{"compound": "triclinic Fe2HgI8K", "space_group": "P-1, triclinic", "method": "r²SCAN+U+rVV10", "mean Bader atomic volume of potassium [Å³]": 27.2, "mean Bader atomic volume of mercury [Å³]": 23.3, "mean Bader atomic volume of iron [Å³]": 15.2, "mean Bader atomic volume of iodine [Å³]": 48.1}
{"compound": "monoclinic F4HK5", "space_group": "C2/m, monoclinic", "method": "r2SCAN", "mean Bader atomic volume of potassium [Å³]": 20.3, "mean Bader atomic volume of hydrogen [Å³]": 18.4, "mean Bader atomic volume of fluorine [Å³]": 18.4}
{"compound": "Mg14ZrGa", "space_group": "Amm2", "method": "r2SCAN", "mean Bader atomic volume of magnesium [Å³]": 16.9, "mean Bader atomic volume of zirconium [Å³]": 63.5, "mean Bader atomic volume of gallium [Å³]": 40.3}
{"compound": "monoclinic Br6KSnTl2", "space_group": "P21/c, monoclinic", "method": "r²SCAN+rVV10", "mean Bader atomic volume of potassium [Å³]": 21.3, "mean Bader atomic volume of thallium [Å³]": 32.0, "mean Bader atomic volume of tin [Å³]": 18.4, "mean Bader atomic volume of bromine [Å³]": 39.1}
{"compound": "Na3Ga(PO4)2", "space_group": "P-1", "method": "r2SCAN", "mean Bader atomic volume of sodium [Å³]": 8.8, "mean Bader atomic volume of gallium [Å³]": 7.7, "mean Bader atomic volume of phosphorus [Å³]": 2.8, "mean Bader atomic volume of oxygen [Å³]": 16.2}
{"compound": "La2B8O15", "space_group": "P2/c", "method": "r2SCAN", "mean Bader atomic volume of lanthanum [Å³]": 17.5, "mean Bader atomic volume of boron [Å³]": 1.2, "mean Bader atomic volume of oxygen [Å³]": 11.5}
{"compound": "rhombohedral Al8La3Y", "space_group": "R3m, rhombohedral", "method": "r2SCAN", "mean Bader atomic volume of lanthanum [Å³]": 23.4, "mean Bader atomic volume of yttrium [Å³]": 17.6, "mean Bader atomic volume of aluminum [Å³]": 21.8}
{"compound": "cubic Ce2Hf2O7", "space_group": "Fd-3m, cubic", "method": "r²SCAN+U", "mean Bader atomic volume of cerium [Å³]": 17.6, "mean Bader atomic volume of hafnium [Å³]": 10.0, "mean Bader atomic volume of oxygen [Å³]": 14.1}
{"compound": "NiGeTaO6", "space_group": "P42nm", "method": "r²SCAN+U", "mean Bader atomic volume of nickel [Å³]": 7.7, "mean Bader atomic volume of germanium [Å³]": 6.0, "mean Bader atomic volume of tantalum [Å³]": 8.9, "mean Bader atomic volume of oxygen [Å³]": 11.6}
{"compound": "tetragonal Cl10NRb3Ta2", "space_group": "I4/mmm, tetragonal", "method": "r²SCAN+rVV10", "mean Bader atomic volume of rubidium [Å³]": 27.2, "mean Bader atomic volume of tantalum [Å³]": 10.8, "mean Bader atomic volume of nitrogen [Å³]": 17.3, "mean Bader atomic volume of chlorine [Å³]": 31.1}
{"compound": "tetragonal CuFeGe2Y", "space_group": "I-4m2, tetragonal", "method": "r2SCAN", "mean Bader atomic volume of yttrium [Å³]": 15.7, "mean Bader atomic volume of iron [Å³]": 13.9, "mean Bader atomic volume of copper [Å³]": 14.2, "mean Bader atomic volume of germanium [Å³]": 20.1}
{"compound": "monoclinic BeFO4PRa", "space_group": "Cc, monoclinic", "method": "r2SCAN", "mean Bader atomic volume of radium [Å³]": 27.1, "mean Bader atomic volume of beryllium [Å³]": 1.3, "mean Bader atomic volume of phosphorus [Å³]": 2.7, "mean Bader atomic volume of oxygen [Å³]": 14.8, "mean Bader atomic volume of fluorine [Å³]": 14.0}
{"compound": "triclinic O14P4SnV2", "space_group": "P1, triclinic", "method": "r²SCAN+U", "mean Bader atomic volume of tin [Å³]": 22.1, "mean Bader atomic volume of vanadium [Å³]": 7.9, "mean Bader atomic volume of phosphorus [Å³]": 2.8, "mean Bader atomic volume of oxygen [Å³]": 15.2}
{"compound": "trigonal AsO6RhSr", "space_group": "P312, trigonal", "method": "r2SCAN", "mean Bader atomic volume of strontium [Å³]": 17.6, "mean Bader atomic volume of rhodium [Å³]": 10.4, "mean Bader atomic volume of arsenic [Å³]": 6.0, "mean Bader atomic volume of oxygen [Å³]": 14.1}
{"compound": "monoclinic Cl6Rb2SnTl2", "space_group": "C2/m, monoclinic", "method": "r²SCAN+rVV10", "mean Bader atomic volume of rubidium [Å³]": 27.8, "mean Bader atomic volume of thallium [Å³]": 33.0, "mean Bader atomic volume of tin [Å³]": 22.4, "mean Bader atomic volume of chlorine [Å³]": 34.7}
{"compound": "cubic BrCu6LuO8", "space_group": "Fm-3m, cubic", "method": "r2SCAN", "mean Bader atomic volume of lutetium [Å³]": 10.9, "mean Bader atomic volume of copper [Å³]": 10.3, "mean Bader atomic volume of bromine [Å³]": 31.0, "mean Bader atomic volume of oxygen [Å³]": 11.1}